Within r²SCAN, V2RuIr [P21/m, no. 11] is found to have an energy above hull of 19 meV/atom, a cohesive energy of 6.14 eV/atom, a states at Fermi level of 0.59 per eV per atom, an unenhanced Sommerfeld coefficient of 5.60 mJ/(mol K²), a density of 12.08 g/cm³ and a formation energy with spin-orbit coupling of -0.453 eV/atom.
Within r²SCAN+rVV10, La2YScSb4 [P2/m, no. 10] is found to have an energy above hull of 27 meV/atom, a cohesive energy of 4.89 eV/atom, a states at Fermi level of 0.11 per eV per atom, an unenhanced Sommerfeld coefficient of 2.08 mJ/(mol K²), a density of 6.02 g/cm³ and a formation energy with spin-orbit coupling of -1.370 eV/atom.
Within r²SCAN, NiCuZn2 [Pmmn, no. 59] is found to have an energy above hull of 13 meV/atom, a cohesive energy of 3.04 eV/atom, a states at Fermi level of 0.37 per eV per atom, an unenhanced Sommerfeld coefficient of 3.44 mJ/(mol K²) and a density of 8.76 g/cm³.
Within r²SCAN, Y4Zn3Al [Pmmm, no. 47] is found to have an energy above hull of 5 meV/atom, a cohesive energy of 3.47 eV/atom, a states at Fermi level of 0.74 per eV per atom, an unenhanced Sommerfeld coefficient of 13.92 mJ/(mol K²) and a density of 5.25 g/cm³.
Within r²SCAN, TiPd2Au6 [C2/m, no. 12] is found to have an energy above hull of 9 meV/atom, a cohesive energy of 3.97 eV/atom, a states at Fermi level of 0.42 per eV per atom, an unenhanced Sommerfeld coefficient of 9.00 mJ/(mol K²), a density of 15.98 g/cm³ and a formation energy with spin-orbit coupling of -0.268 eV/atom.
MgMnTaO6 [P42nm, no. 102] was studied in r²SCAN+U, where its energy above hull equals 144 meV/atom, its states at Fermi level equals 0.33 per eV per atom, its unenhanced Sommerfeld coefficient equals 6.93 mJ/(mol K²), its density equals 6.19 g/cm³ and its formation energy with spin-orbit coupling equals -2.447 eV/atom.
Within r²SCAN, Sc2Zn3Si [Fmmm, no. 69] is found to have an energy above hull of 45 meV/atom, a cohesive energy of 3.37 eV/atom, a states at Fermi level of 0.47 per eV per atom, an unenhanced Sommerfeld coefficient of 6.66 mJ/(mol K²) and a density of 5.19 g/cm³.
Within r²SCAN, Zr2PdCu3Al2 [P3m1, no. 156] is found to have an energy above hull of 24 meV/atom, a cohesive energy of 4.79 eV/atom, a states at Fermi level of 0.32 per eV per atom, an unenhanced Sommerfeld coefficient of 6.16 mJ/(mol K²) and a density of 7.02 g/cm³.
Pd2Cu3Au [P4/mmm, no. 123] was studied in r²SCAN, where its energy above hull equals 15 meV/atom, its cohesive energy equals 4.01 eV/atom, its states at Fermi level equals 0.25 per eV per atom, its unenhanced Sommerfeld coefficient equals 3.48 mJ/(mol K²), its density equals 12.2 g/cm³ and its formation energy with spin-orbit coupling equals -0.128 eV/atom.
Within r²SCAN, Cu8TeS5 [F-43m, no. 216] is found to have an energy above hull of 73 meV/atom, a cohesive energy of 3.62 eV/atom, a states at Fermi level of 0.29 per eV per atom, an unenhanced Sommerfeld coefficient of 9.5 mJ/(mol K²), a density of 5.49 g/cm³ and a formation energy with spin-orbit coupling of -0.172 eV/atom.
K4LiCe3Se8 [R-3m, no. 166] was studied in r²SCAN+rVV10, where its energy above hull equals 27 meV/atom, its cohesive energy equals 4.27 eV/atom, its states at Fermi level equals 0.92 per eV per atom, its unenhanced Sommerfeld coefficient equals 34.7 mJ/(mol K²) and its density equals 4.29 g/cm³.
TiCr2B2 [I4/mmm, no. 139] was studied in r²SCAN, where its energy above hull equals 211 meV/atom, its cohesive energy equals 5.27 eV/atom, its states at Fermi level equals 0.36 per eV per atom, its unenhanced Sommerfeld coefficient equals 4.25 mJ/(mol K²) and its density equals 5.81 g/cm³.
Within r²SCAN, Ca3Fe4Si4 [I-43m, no. 217] is found to have an energy above hull of 84 meV/atom, a cohesive energy of 4.29 eV/atom, a states at Fermi level of 0.71 per eV per atom, an unenhanced Sommerfeld coefficient of 18.6 mJ/(mol K²) and a density of 3.85 g/cm³.
Within r²SCAN, ScNi2B2 [C2/c, no. 15] is found to have an energy above hull of 50 meV/atom, a cohesive energy of 5.72 eV/atom, a states at Fermi level of 0.53 per eV per atom, an unenhanced Sommerfeld coefficient of 6.30 mJ/(mol K²) and a density of 5.56 g/cm³.
Ba4Am3O10 [I4/mmm, no. 139] was studied in r²SCAN, where its energy above hull equals 21 meV/atom, its cohesive energy equals 5.58 eV/atom, its states at Fermi level equals 0.28 per eV per atom, its unenhanced Sommerfeld coefficient equals 11.1 mJ/(mol K²), its density equals 8.00 g/cm³ and its formation energy with spin-orbit coupling equals -3.096 eV/atom.
Within r²SCAN, Co3IrGa4 [I4/mmm, no. 139] is found to have an energy above hull of 33 meV/atom, a cohesive energy of 4.33 eV/atom, a states at Fermi level of 0.28 per eV per atom, an unenhanced Sommerfeld coefficient of 5.20 mJ/(mol K²), a density of 10.9 g/cm³ and a formation energy with spin-orbit coupling of -0.243 eV/atom.
Within r²SCAN, In4AsS3 [I4/mmm, no. 139] is found to have an energy above hull of 122 meV/atom, a cohesive energy of 3.17 eV/atom, a states at Fermi level of 0.34 per eV per atom, an unenhanced Sommerfeld coefficient of 6.48 mJ/(mol K²) and a density of 5.86 g/cm³.
Zr3VRu4 [P4/mmm, no. 123] was studied in r²SCAN, where its energy above hull equals 63 meV/atom, its cohesive energy equals 6.42 eV/atom, its states at Fermi level equals 0.37 per eV per atom, its unenhanced Sommerfeld coefficient equals 6.88 mJ/(mol K²) and its density equals 9.24 g/cm³.
Within r²SCAN, Ca3Co4Ga2 [C2/m, no. 12] is found to have an energy above hull of 128 meV/atom, a cohesive energy of 3.55 eV/atom, a states at Fermi level of 0.36 per eV per atom, an unenhanced Sommerfeld coefficient of 7.65 mJ/(mol K²) and a density of 4.84 g/cm³.
Within r²SCAN, La2Cu3Ga [Imm2, no. 44] is found to have an energy above hull of 40 meV/atom, a cohesive energy of 4.04 eV/atom, a states at Fermi level of 0.76 per eV per atom, an unenhanced Sommerfeld coefficient of 10.74 mJ/(mol K²) and a density of 6.87 g/cm³.
Within r²SCAN, La5MgIn4 [P4/mmm, no. 123] is found to have an energy above hull of 43 meV/atom, a cohesive energy of 3.63 eV/atom, a states at Fermi level of 0.75 per eV per atom, an unenhanced Sommerfeld coefficient of 17.8 mJ/(mol K²) and a density of 6.27 g/cm³.
Within r²SCAN, TiV5Mn4 [P4/mmm, no. 123] is found to have an energy above hull of 25 meV/atom, a cohesive energy of 4.25 eV/atom, a states at Fermi level of 0.63 per eV per atom, an unenhanced Sommerfeld coefficient of 14.9 mJ/(mol K²) and a density of 6.32 g/cm³.
Within r²SCAN, Sr4CaYCu4Ga2O14 [C2, no. 5] is found to have an energy above hull of 5 meV/atom, a cohesive energy of 5.12 eV/atom, a states at Fermi level of 0.12 per eV per atom, an unenhanced Sommerfeld coefficient of 7.3 mJ/(mol K²) and a density of 5.48 g/cm³.
Mg2InSi [P21/m] was studied in r²SCAN, where its energy above hull equals 133 meV/atom, its cohesive energy equals 2.64 eV/atom, its states at Fermi level equals 0.26 per eV per atom, its unenhanced Sommerfeld coefficient equals 2.48 mJ/(mol K²) and its density equals 3.78 g/cm³.